At the r2SCAN level, SnGa3In4Ba2 in #115 shows a colour CIELAB (L*) of 82, a colour CIELAB (a*) of 0.00, a colour CIELAB (b*) of -3 and a colour CIELAB (C*) of 3. At the r2SCAN+U level, TaFeBa4O8 in #65 shows a highest phonon frequency of 771 cm-1, a mean phonon frequency of 267 cm-1, a Debye temperature of the mean phonon frequency of 511 K, a widest phonon gap of 61 cm-1, a zero point energy of 49.6 meV/atom and an isochoric specific heat at 298 K of 0.324 J/(g K). According to r2SCAN, PbO (lead monoxide) in #63 has a r2SCAN gap without the coupling of 1.70 eV. In the lab, PbO (phase not stated) shows a band gap of 2.8 eV. At the HSE06 level, YHAt2 in #194 shows a calculated band gap of 3.15 eV. According to PBEsol, TiHfMg2O6 in #146 (+1.5% uniaxial strain along [0001]) has a static permittivity of 22.0. At the r2SCAN level, Pt5Ge2 in #15 shows a shear modulus of 55 GPa and a Young's modulus of 150 GPa. According to r2SCAN, Y3Ce5N8 in #166 has a states at the Fermi level of 0.74 per eV per atom. At the r2SCAN with HSE06 band edges level, interstitial hydrogen (H(i)) in SnS2 (tin(IV) sulfide) in #227 (in the growth that favours it most) shows a formation energy with Fermi level at valence band top (charge +1) of -0.53 eV, a formation energy with Fermi level at valence band top (charge 0) of 1.50 eV and a formation energy with Fermi level at valence band top (charge -1) of 3.70 eV. According to r2SCAN with HSE06 band edges, an oxygen-site vacancy (V(O)) in ScYO2Se in #11 (site 2e at 0.97 0.25 0.1, in the growth that favours it most) (remark: further charges may be stable) has a formation energy with Fermi level in mid gap of 0.11 eV. At the OFR2 level, a (0 1 0)-oriented surface of BiGa2In6 in #12 (9.4 Å film) (remark: doubtful: it includes the strain energy of another functional's geometry) shows a surface energy of 0.41 J/m². According to HSE06, RbAgI2O6 in Pm has a calculated band gap of 4.08 eV. At the r2SCAN level, Al7Fe5Sc in #44 shows an elastic constant (C11) of 286 GPa, an elastic constant (C12) of 68.7 GPa, an elastic constant (C13) of 38.2 GPa, an elastic constant (C22) of 291 GPa, an elastic constant (C23) of 32.2 GPa and an elastic constant (C33) of 297 GPa. At the r2SCAN with HSE06 band edges level, carbon substituting for nitrogen (C(N)) in InMg2SbN4 in #31 (site 2a at 0 0.35 0.1, in equilibrium with the phases into which the crystal would decompose) shows a formation energy with Fermi level at valence band top (charge +2) of 2.46 eV, a formation energy with Fermi level at valence band top (charge 0) of 4.93 eV and a formation energy with Fermi level at valence band top (charge -1) of 6.77 eV. At the r2SCAN level, the (041) surface of SrCa2Ag in Cmcm shows a work function of 2.55 eV. According to r2SCAN with HSE06 band edges, PtGa2 on 6H-SiC(000-1) (remark: this method failed its lab check) has an electron barrier of 1.06 eV and a hole barrier of 1.85 eV. According to r2SCAN+rVV10, HgRbBrCl2 in #63 has a hole mass (along a) of 0.96 m_e, a hole mass (along c) of 1.4 m_e and a hole mass (along b) of 1.9 m_e. At the r2SCAN+U level, NiYBaO4 in #62 shows a calculated least direct gap of 0.87 eV. At the PBEsol level, GaAlB2N4 in R3m (at 5 GPa) shows a volume of 8.2 Å³ per atom. At the r2SCAN level, W2V3Ti in #164 (remark: metallic, and in good metals electrons carry most of the heat) shows a bulk over shear modulus of 2.57, a longitudinal sound speed of 5.58 km/s, a transverse sound speed of 2.83 km/s, a mean sound speed of 3.17 km/s, a Debye temperature of 383 K and a minimum lattice thermal conductivity of 1.0 W/(m K). According to r2SCAN+SOC, electrons in CsAgBr2 in Cmcm has a Seebeck coefficient at 300 K (doping 1e+18 per cm³) of -354 μV/K, a Seebeck coefficient at 300 K (doping 1e+19 per cm³) of -169 μV/K and a Seebeck coefficient at 300 K (doping 1e+20 per cm³) of -48 μV/K. According to r2SCAN+U+rVV10, C4H8CoO7 in #2 has an elastic constant (C45) of -7.3 GPa, an elastic constant (C46) of 1.6 GPa and an elastic constant (C56) of -0.9 GPa. According to PBEsol, half-Heusler NiErSb in #216 has an energy of formation of -0.85 eV per atom. According to r2SCAN, GaCuAu2 in #123 has an energy of formation of -0.08 eV per atom. At the r2SCAN level, Mg3ZnO4 in Pmmm (at 300 K) shows a frequency below which heat is carried in 100 nm grains (50%) of 221 cm-1 and a frequency below which heat is carried in 100 nm grains (90%) of 420 cm-1.